{"formula": "RhKSe2", "sg": "P-3m1", "xc": "PBEsol", "unit cell volume (Z = 1) [Å³]": 90.28, "volume per atom [Å³]": 22.57}
{"formula": "P2NHBr6", "sg": "P1", "xc": "r2SCAN+D3", "cell volume V [Å³]": 281.3, "number of atoms in the cell": 10}
{"formula": "trigonal Bi2Mg3", "xc": "LAK", "cell volume V [Å³]": 146.5, "number of formula units Z": 1}
{"formula": "In2AlAs3", "sg": "Imm2", "xc": "PBE", "cell volume (12 atoms) [Å³]": 330.4, "volume per atom [Å³]": 27.53}
{"formula": "Nb2CoSe6", "sg": "C2/m", "xc": "rev-vdW-DF2", "volume of the unit cell [Å³]": 383.6, "number of formula units Z": 2}
{"formula": "Sr2AgAl", "sg": "P4/mmm", "xc": "LDA", "cell volume [Å³]": 110.6, "number of formula units Z": 1}
{"formula": "GaLaOSe2", "sg": "Pbcm", "xc": "MACE-MPA-0 (machine-learned potential)", "volume of the unit cell [Å³]": 413.9, "number of formula units Z": 4, "volume per atom [Å³]": 20.70}
{"formula": "cubic LaH2", "xc": "MS2", "unit cell volume [Å³]": 178.7, "number of formula units Z": 4}
{"formula": "Ga2RuMg", "sg": "P21/c", "xc": "PBEsol", "unit cell volume [Å³]": 259.4, "number of formula units Z": 4}
{"formula": "AgScRb2F6", "sg": "R-3", "xc": "r2SCAN", "volume of the conventional unit cell (hexagonal axes) [Å³]": 512.4, "number of atoms in the cell": 30}
{"formula": "Li2ClBr", "sg": "P3m1", "xc": "r2SCAN", "unit cell volume [Å³]": 90.78, "number of atoms in the cell": 4}
{"formula": "GaAs", "sg": "P63/mmc", "xc": "PET-OMat-S (machine-learned potential)", "unit-cell volume [Å³]": 78.73, "number of formula units Z": 2, "volume per atom [Å³]": 19.68}
{"formula": "ordered Sc0.5Ga0.5N", "sg": "P3m1", "xc": "PBE", "unit cell volume [Å³]": 105.4, "number of atoms in the cell": 8}
{"formula": "ordered Ta0.625Nb0.375N", "sg": "Amm2", "xc": "MACE-MPA-0 (machine-learned potential)", "cell volume [Å³]": 346.2, "number of atoms in the cell": 32}
{"formula": "18R-ZnS", "sg": "R3m", "xc": "PET-MAD-S 1.6 (machine-learned potential)", "cell volume V (hexagonal axes) [Å³]": 705.4, "number of atoms in the cell": 36}
{"formula": "MnMg3S4", "sg": "Cmmm", "xc": "r2SCAN", "conventional cell volume (16 atoms) [Å³]": 281.8}
{"formula": "InGa2Al3N6", "sg": "Cm", "xc": "SCAN", "conventional cell volume [Å³]": 275.8, "number of atoms in the cell": 24}
{"formula": "MnPtPd2Fe4", "sg": "Pmmm", "xc": "PBE", "volume of the unit cell (Z = 1) [Å³]": 110.1, "volume per atom [Å³]": 13.76}
{"formula": "TiZr2N", "sg": "P63/mmc", "xc": "r2SCAN", "conventional cell volume (Z = 2) [Å³]": 134.5}
{"formula": "RuCrV6", "sg": "P4/mmm", "xc": "r2SCAN", "volume of the unit cell [Å³]": 103.3, "number of formula units Z": 1, "volume per atom [Å³]": 12.91}
{"formula": "NbSeCl", "sg": "C2/m", "xc": "r2SCAN+D4", "unit cell volume (Z = 4) [Å³]": 263.4}
{"formula": "Mo4S2Te5Se", "sg": "Pm", "xc": "rVV10", "cell volume V [Å³]": 287.5, "number of formula units Z": 1}
{"formula": "Zr3Po3I2Cl12", "sg": "P2", "xc": "rev-vdW-DF2", "unit cell volume (Z = 1) [Å³]": 638.0}
{"formula": "AlYN2", "sg": "I-42d", "xc": "MACE-MPA-0 (machine-learned potential)", "volume of the conventional unit cell [Å³]": 207.9, "number of formula units Z": 4}
{"formula": "MgCo4P", "sg": "R3m", "xc": "r2SCAN", "unit-cell volume (hexagonal axes, 18 atoms) [Å³]": 211.3}
{"formula": "FeVB", "sg": "Pnma", "xc": "r2SCAN", "cell volume V [Å³]": 115.7, "number of formula units Z": 4}
{"formula": "Ti3Zr4", "sg": "P63/m", "xc": "r2SCAN", "unit cell volume [Å³]": 291.5, "number of formula units Z": 2, "volume per atom [Å³]": 20.82}
{"formula": "Ti2Re2SSe7", "sg": "P3m1", "xc": "rev-vdW-DF2", "unit cell volume (12 atoms) [Å³]": 249.8}
{"formula": "SnPbAg2S2Se2", "sg": "C2", "xc": "PBEsol", "unit cell volume [Å³]": 395.5, "number of atoms in the cell": 16}
{"formula": "NbHfLaO6", "sg": "P-31c", "xc": "SevenNet-0 (machine-learned potential)", "cell volume V [Å³]": 261.9, "number of atoms in the cell": 18}
{"formula": "Zn2Fe4Ba3As4P2", "sg": "I-4m2", "xc": "r2SCAN", "conventional cell volume (30 atoms) [Å³]": 637.8}
{"formula": "RhY2Si3", "sg": "P6/mmm", "xc": "PBE", "unit cell volume [Å³]": 230.6, "number of atoms in the cell": 12}